LiAc4AgO8 [Cmmm] / r2SCAN / n-type DOS effective mass: 2.8 mₑ / conduction band effective density of states N_c at room temperature: 1.2e+20 per cm³ / energy separation between the two lowest conduction bands: 4.13 eV / effective mass of holes: 2.1 mₑ / DOS effective mass m*_DOS (holes): 4.8 mₑ / effective density of states at the valence band edge at room temperature: 2.6e+20 per cm³
RbKSiS₃ [C2/m, monoclinic] / r2SCAN+rVV10 / n-type DOS effective mass: 1.1 mₑ / conduction band effective density of states N_c at room temperature: 3e+19 per cm³ / energy separation between the two lowest conduction bands: 0.87 eV / effective mass of holes: 4.4 mₑ / DOS effective mass m*_DOS (holes): 4.1 mₑ / effective density of states at the valence band edge at room temperature: 2.1e+20 per cm³
La₄N₂S₃ [C2/m, monoclinic] / r2SCAN+rVV10 / n-type DOS effective mass: 1.5 mₑ / conduction band effective density of states N_c at room temperature: 4.7e+19 per cm³ / energy separation between the two lowest conduction bands: 1.00 eV / effective mass of holes: 1.7 mₑ / DOS effective mass m*_DOS (holes): 2.2 mₑ / effective density of states at the valence band edge at room temperature: 8.2e+19 per cm³
CsSr₂GaO₄ [Cmcm, orthorhombic] / r2SCAN / n-type DOS effective mass: 0.45 mₑ / conduction band effective density of states N_c at room temperature: 7.7e+18 per cm³ / energy separation between the two lowest conduction bands: 0.64 eV / effective mass of holes: 4.6 mₑ / DOS effective mass m*_DOS (holes): 9.9 mₑ / effective density of states at the valence band edge at room temperature: 7.8e+20 per cm³
BaSrNiF₆ [P-31c, trigonal] / r2SCAN+U / n-type DOS effective mass: 20 mₑ / conduction band effective density of states N_c at room temperature: 2.3e+21 per cm³ / spacing of the two lowest conduction bands in the spin channel of the CBM: 0.00 eV / energy of the opposite-spin conduction band minimum above the CBM: 0.14 eV / DOS effective mass m*_DOS (holes): 33 mₑ / effective density of states at the valence band edge at room temperature: 4.7e+21 per cm³
La3Bi5O12 [I-43m] / r2SCAN / n-type DOS effective mass: 8.2 mₑ / conduction band effective density of states N_c at room temperature: 5.9e+20 per cm³ / energy separation between the two lowest conduction bands: 0.02 eV / effective mass of holes: 6.6 mₑ / DOS effective mass m*_DOS (holes): 12 mₑ / effective density of states at the valence band edge at room temperature: 1e+21 per cm³
α-lanthanum metaborate / r2SCAN / n-type DOS effective mass: 32 mₑ / conduction band effective density of states N_c at room temperature: 4.5e+21 per cm³ / energy separation between the two lowest conduction bands: 0.00 eV / effective mass of holes: 2.9 mₑ / DOS effective mass m*_DOS (holes): 6.2 mₑ / effective density of states at the valence band edge at room temperature: 3.9e+20 per cm³
K3Y2InS6 [C2/m] / r2SCAN+rVV10 / n-type DOS effective mass: 2.2 mₑ / conduction band effective density of states N_c at room temperature: 8.3e+19 per cm³ / energy separation between the two lowest conduction bands: 0.90 eV / effective mass of holes: 1.5 mₑ / DOS effective mass m*_DOS (holes): 2.4 mₑ / effective density of states at the valence band edge at room temperature: 9.2e+19 per cm³
Na₃AgNp₃S₈ [R-3m, rhombohedral] / r2SCAN / n-type DOS effective mass: 9.2 mₑ / conduction band effective density of states N_c at room temperature: 7.1e+20 per cm³ / spacing of the two lowest conduction bands in the spin channel of the CBM: 0.00 eV / effective mass of holes: 1.2 mₑ / DOS effective mass m*_DOS (holes): 2.4 mₑ / effective density of states at the valence band edge at room temperature: 9.2e+19 per cm³
LiBiZnO₄ [Imma, orthorhombic] / r2SCAN / n-type DOS effective mass: 0.42 mₑ / conduction band effective density of states N_c at room temperature: 6.8e+18 per cm³ / energy separation between the two lowest conduction bands: 1.31 eV / effective mass of holes: 2.0 mₑ / DOS effective mass m*_DOS (holes): 4.2 mₑ / effective density of states at the valence band edge at room temperature: 2.2e+20 per cm³
Ca₂NiC₄ [Ibam, orthorhombic] / r2SCAN / n-type DOS effective mass: 1.9 mₑ / conduction band effective density of states N_c at room temperature: 6.3e+19 per cm³ / energy separation between the two lowest conduction bands: 0.00 eV / effective mass of holes: 0.78 mₑ / DOS effective mass m*_DOS (holes): 3.8 mₑ / effective density of states at the valence band edge at room temperature: 1.8e+20 per cm³
weberite-type Ba₂U₂O₇ / r2SCAN+U / n-type DOS effective mass: 3.2 mₑ / conduction band effective density of states N_c at room temperature: 1.4e+20 per cm³ / spacing of the two lowest conduction bands in the spin channel of the CBM: 0.13 eV / energy of the opposite-spin conduction band minimum above the CBM: 0.16 eV / DOS effective mass m*_DOS (holes): 19 mₑ / effective density of states at the valence band edge at room temperature: 2.1e+21 per cm³
RbAg₂VS₄ [Ama2, orthorhombic] / r2SCAN+rVV10 / n-type DOS effective mass: 4.4 mₑ / conduction band effective density of states N_c at room temperature: 2.3e+20 per cm³ / energy separation between the two lowest conduction bands: 0.00 eV / effective mass of holes: 1.6 mₑ / DOS effective mass m*_DOS (holes): 5.0 mₑ / effective density of states at the valence band edge at room temperature: 2.8e+20 per cm³
Y₄Ti₂Nb₂O₁₅ [Imm2, orthorhombic] / r2SCAN / n-type DOS effective mass: 3.7 mₑ / conduction band effective density of states N_c at room temperature: 1.8e+20 per cm³ / energy separation between the two lowest conduction bands: 0.05 eV / effective mass of holes: 2.7 mₑ / DOS effective mass m*_DOS (holes): 3.8 mₑ / effective density of states at the valence band edge at room temperature: 1.8e+20 per cm³
Rb₂LiYbF₆ [Fm-3m, cubic] / r2SCAN / n-type DOS effective mass: 21 mₑ / conduction band effective density of states N_c at room temperature: 2.4e+21 per cm³ / spacing of the two lowest conduction bands in the spin channel of the CBM: 4.92 eV / energy of the opposite-spin conduction band minimum above the CBM: 4.95 eV / DOS effective mass m*_DOS (holes): 36 mₑ / effective density of states at the valence band edge at room temperature: 5.3e+21 per cm³
C₄H₁₀Cl₄HfSe₂ [P2₁, monoclinic] / r2SCAN+rVV10 / n-type DOS effective mass: 15 mₑ / conduction band effective density of states N_c at room temperature: 1.4e+21 per cm³ / energy separation between the two lowest conduction bands: 0.00 eV / effective mass of holes: 2.5 mₑ / DOS effective mass m*_DOS (holes): 3.7 mₑ / effective density of states at the valence band edge at room temperature: 1.8e+20 per cm³